DFT results

crystal  symmetry  system  functional  remark  m_e* [m_0]
tetragonal SrCaZnN2  I4mm, tetragonal  -  mTASK  -  1.29
α-YDS  P-1, triclinic  -  DFT (r2SCAN)  -  0.72
monoclinic C16H13BrOS  Cc, monoclinic  -  r2SCAN+rVV10  -  5.90
monoclinic NiSn(SO4)2  C2/m, monoclinic  -  r2SCAN+U  -  11.00
orthorhombic SnAsSe  Pnna, orthorhombic  -  r2SCAN+D3(BJ)  doubtful  0.39
rhombohedral Mn2Cm3Sb3O14  R-3m, rhombohedral  -  r2SCAN+U  -  0.36
rhombohedral Cd3GeBr8  R-3m, rhombohedral  -  r2SCAN+rVV10  -  0.33
GdAlO3  Imma  -  DFT (r2SCAN)  -  45.00
Tl2AgI3  R-3  -  r2SCAN+rVV10  -  0.51
chalcopyrite-type CuPN2  -  [001] axis strained uniaxially by -1.6%  DFT (r2SCAN)  -  0.40
CrPS  P213  -  DFT (r2SCAN)  -  2.70
trigonal Rb2Sn2SbP  P3m1, trigonal  -  r2SCAN+rVV10  -  0.29
tetragonal oxygen (O)  P4_2/mnm, tetragonal  -  r2SCAN+rVV10  -  4.20
triclinic KNpH2Cl8  P-1, triclinic  -  r2SCAN+rVV10  -  32.00
TbHP4O12  P21/c  -  DFT (r2SCAN)  -  0.56
tetragonal SrPbCr2O8  I-4m2, tetragonal  -  SCAN+rVV10  -  1.98